MnRh3Ga2 in P-3m1
functional: r²SCAN
magnetic moment: 4.64 μB per formula unit